{"compound": "Ca3SiO", "space_group": "Imma, No. 74", "method": "r²SCAN", "static k value": 32.4}
{"compound": "Hf4FeZn3", "space_group": "P4/mmm, No. 123", "system": "spin-restricted", "method": "HSE", "mean density of states in a window of roughly ±0.4 eV centred on E_F [states/eV per atom]": 0.274}
{"compound": "Ba3Sr3As4P2", "space_group": "P-62m, No. 189", "method": "r2SCAN+rVV10 shifted to the HSE06 gap", "theoretical blueshift of the absorption onset from the bandgap [eV]": 0.97, "photon energy at which the direct absorption coefficient reaches 10 μm⁻¹ [eV]": 2.13, "α_dir(589 nm) [per μm]": 8.6, "ideal solar cell efficiency for a 0.5 μm thick absorber with direct absorption only [%]": 10.1}
{"compound": "diamond cubic Si", "space_group": "Fd-3m", "system": "Sn on Si's site next to interstitial Cr", "method": "HSE", "remark": "shallow levels aren't counted", "stable charge state for all Fermi levels in the gap [e]": 1}
{"compound": "FeSb2Se4", "space_group": "C2/m", "method": "r2SCAN+rVV10", "unsigned on-site spin magnetic moment (Fe, w/ SOC) [μ_B]": 3.38}
{"compound": "C12A7 electride (Ca6Al7O16)", "system": "T/K = 300", "method": "r²SCAN", "median phonon mean free path for heat conduction [nm]": 82, "median group speed of heat-conducting phonon modes [km/s]": 4.3, "median τ_ph (heat carriers) [ps]": 12}
{"compound": "Cs2ZnHfS4", "space_group": "Fddd, No. 70", "method": "HSE", "theoretical min. direct gap [eV]": 4.24, "theoretical E_g^SOC [eV]": 4.24, "theoretical direct gap E_g,dir with spin-orbit coupling included [eV]": 4.24}
{"compound": "monoclinic HfO2", "space_group": "P21/c, No. 14", "system": "defect pair of strontium on the hafnium site and tungsten on the hafnium site", "method": "HSE", "metastable (+1/0) defect level above the top of the valence band [eV]": 0.73, "metastable (+1/0) defect level below the bottom of the conduction band [eV]": 4.96}